DFT results

r2SCAN+rVV10 run on Sc2GeO2 [I4/mmm, #139] finished: calculated density = 4.13 g/cm^3, energy relative to competing phases = 251 meV atom⁻¹, cohesive energy (E_coh) = 6.24 eV per atom, Fermi-level density of states = 0.24 per eV per atom
r2SCAN+rVV10 run on a-Ge–Si–S (40 at.% Ge, 23 at.% Si and 37 at.% S) (remark: a learned potential made the glass) finished: mass density (ρ) = 3.30 g/cm^3
r2SCAN+U run on BaCu14O8 [Pban, #50] finished: calculated density = 5.82 g/cm^3, energy relative to competing phases = 9 meV atom⁻¹
r2SCAN run on Co2MnPb [Fm-3m] finished: calculated density = 11.24 g/cm^3, energy relative to competing phases = 329 meV atom⁻¹, cohesive energy (E_coh) = 3.64 eV per atom, Fermi-level density of states = 0.60 per eV per atom
r2SCAN run on Sc2GeSb [R-3m, #166] finished: calculated density = 5.104 g/cm^3, mean distance to the closest neighbouring atom = 2.812 Å, unit cell dimension a = 3.943 Å, length of lattice vector c = 20.61 Å, ⟨dNN⟩ (Ge site, 6-fold coordination) = 2.771 Å
r2SCAN run on khibinskite (K2ZrSi2O7) finished: calculated density = 3.32 g/cm^3; vs lab value: density 3.28 g/cm³ (monoclinic, single crystal, X-ray density, X-ray diffraction)
r2SCAN run on Pd5Au4Sn [P-4m2] finished: calculated density = 14.57 g/cm^3, energy relative to competing phases = 8 meV atom⁻¹, cohesive energy (E_coh) = 3.98 eV per atom, Fermi-level density of states = 0.23 per eV per atom
r2SCAN+rVV10 run on Ru2P2Se [P2_1/c, #14] finished: calculated density = 7.49 g/cm^3, energy relative to competing phases = 104 meV atom⁻¹, cohesive energy (E_coh) = 5.21 eV per atom
r2SCAN run on TiTaW2C4 [R-3m] finished: calculated density = 12.78 g/cm^3, cohesive energy (E_coh) = 7.73 eV per atom, Fermi-level density of states = 0.332 per eV per atom
r2SCAN+rVV10 run on ScAlP [P3m1, #156] finished: calculated density = 2.70 g/cm^3, energy relative to competing phases = 440 meV atom⁻¹, cohesive energy (E_coh) = 4.53 eV per atom, Fermi-level density of states = 0.32 per eV per atom
r2SCAN+rVV10 run on K3OCl [Pnma, #62] finished: calculated density = 2.14 g/cm^3, energy relative to competing phases = 23 meV atom⁻¹, cohesive energy (E_coh) = 3.01 eV per atom
r2SCAN run on Zn8TeSe7 [F-43m] finished: calculated density = 5.33 g/cm^3, energy relative to competing phases = 13 meV atom⁻¹, cohesive energy (E_coh) = 2.79 eV per atom